Formula & Space group & System & Theory & Remark & Result \\
\hline
As2 Br3 Fe2 N3 & P1, No. 1 & - & PBEsol+SOC & - & largest spin moment on one atom 3.035 μB; largest orbital moment on one atom, in size 0.020 μB \\
Ge2 Hf1 Ni4 Sc2 Si2 & Immm, No. 71 & - & DFT (r2SCAN) & - & plasma frequency 2.75 eV; rms Fermi velocity 2.73 ×10⁵ m/s; resistivity times mean free path 20.8 ×10⁻¹⁶ Ω m²; lowest plasma frequency 2.31 eV; highest plasma frequency 3.39 eV; resistivity times mean free path along best axis 16.7 ×10⁻¹⁶ Ω m² \\
molybdenum trioxide (MoO3) & P212121, No. 19 & (102) surface & r2SCAN+U & - & surface energy 0.3 J/m² \\
Bi1 Sb1 Zr6 & Pm-3, No. 200 & - & DFT (r2SCAN) & - & volume 23 Å³ per atom \\
Ca1 Pd9 Sr2 & R-3m, No. 166 & - & DFT (r2SCAN) & - & shear modulus 37.6 GPa; Young's modulus 101 GPa; Poisson ratio 0.34; density 8.54 g/cm³; hydrostatic bulk modulus 107 GPa; universal anisotropy index 0.17 \\
GaAs1−xPx (x = 0.0625)/In0.5Al0.5As0.75P0.25 heterostructure, pseudomorphic on GaAs(001) & - & - & HSE06 with spin–orbit coupling & - & electron barrier from the first layer into the second 0.169 eV; hole barrier from the first layer into the second 0.229 eV; calculated first layer's gap 1.35 eV; calculated second layer's gap 1.75 eV \\
B1 Hf1 N3 Zr3 & Pm-3m, No. 221 & - & DFT (r2SCAN) & - & calculated band gap 0.0 eV \\
Ge1 N2 O8 Sr1 & C2/m, No. 12 & - & CAM-B3LYP & without LO-TO splitting & highest zone-center phonon frequency 1144 cm⁻¹ \\
Ag1 Al1 Cd2 O4 & I-42m, No. 121 & Ag(Cd), in equilibrium with the phases into which the crystal would decompose & r2SCAN with HSE06 band edges & further charges may be stable & formation energy with Fermi level at valence band top (charge 0) 1.44 eV; formation energy with Fermi level at valence band top (charge -1) 2.39 eV \\
Ag3Zn2Ga3 & P-1 & - & DFT (r2SCAN) & - & permittivity at 633 nm (ε1) -21; permittivity at 633 nm (ε2) 22 \\
Zn1 Zr2 & Cmcm, No. 63 & - & DFT (r2SCAN) & - & interband ε2 (0.5 eV) 89; interband ε2 (0.75 eV) 58; interband ε2 (1 eV) 51; interband ε2 (1.25 eV) 34; interband ε2 (1.5 eV) 26; interband ε2 (2 eV) 21 \\
Au2 N2 Ta3 & P63/mmc, No. 194 & - & DFT (r2SCAN) & - & volume 14 Å³ per atom \\
K2Na4Be2O5 & P42/mnm & holes & r2SCAN with spin–orbit coupling & The holes are so heavy that they may hop rather than move in bands, which the calculation assumes & highest power factor over relaxation time (300 K) 14 ×10¹⁰ W/(m K² s); highest power factor over relaxation time (600 K) 12 ×10¹⁰ W/(m K² s); highest power factor over relaxation time (900 K) 9.5 ×10¹⁰ W/(m K² s) \\
Au2 Pd1 Sc3 & P4/mmm, No. 123 & - & DFT (r2SCAN) & - & mean Bader basin volume (Sc) 11.0 Å³; mean Bader basin volume (Pd) 25.3 Å³; mean Bader basin volume (Au) 27.5 Å³ \\
F2 O6 P2 Se1 & P-3, No. 147 & - & HSE06+BSE & - & binding energy of the lowest direct exciton 1.262 eV; energy of the lowest bright exciton 4.039 eV; refractive index at 589 nm with excitons 1.918 \\
Ca1 O12 S3 Ti1 & R3c, No. 161 & - & DFT (r2SCAN) & - & volume 15 Å³ per atom \\
Ag2 F6 Hg1 Li2 & C2/m, No. 12 & - & DFT (r2SCAN) & - & electron density of states mass 0.53 m_e; effective density of conduction states at 300 K 9.6e+18 per cm³; distance to the next conduction band 4.07 eV; hole mass 3.4 m_e; hole density of states mass 14 m_e; effective density of valence states at 300 K 1.3e+21 per cm³ \\
Co1 Ga5 Sc1 & P4/mmm, No. 123 & - & DFT (r2SCAN) & - & bulk modulus 105 GPa \\
Mn1 O6 Ru1 Sr2 & I4/m, No. 87 & - & r2SCAN+U & - & shear modulus 77.7 GPa; Young's modulus 200 GPa; Poisson ratio 0.29; density 5.91 g/cm³; hydrostatic bulk modulus 154 GPa; universal anisotropy index 0.37 \\
Ba1 In1 Sb1 & Pnma, No. 62 & - & r2SCAN+rVV10 & - & formation energy -0.9 eV per atom \\
Li4 O5 U1 & I4/m, No. 87 & - & DFT (r2SCAN) & - & shear modulus 55.5 GPa; Young's modulus 137 GPa; Poisson ratio 0.24; density 5.78 g/cm³; hydrostatic bulk modulus 86.5 GPa; universal anisotropy index 0.69 \\
Ag1 Li1 Rh4 & Pmmm, No. 47 & +3.6% shear strain between [010] and [001] & hybrid DFT (HSE06) & - & lowest optical phonon at the zone centre (negative if imaginary) 74.75 cm⁻¹ \\
c-boron arsenide & - & carriers: holes & PBEsol, with HSE06's band energies & - & hole mobility from full matrix elements, along the best axis 2400 cm²/(V s); weighted hole mobility, the mobility times the density-of-states mass to the power 3/2 990 cm²/(V s); momentum relaxation time of holes 470 fs; size of the Seebeck coefficient with 10¹⁸ holes per cm³, by that model 360 μV/K; acoustic phonons' share of the holes' resistance, to the nearest 5% 55 %; holes' density-of-states mass on HSE06's bands 0.55 mₑ \\
Ge3 Ir2 Te3 & R-3, No. 148 & - & r2SCAN+rVV10 & - & shear modulus 71 GPa; Young's modulus 176 GPa \\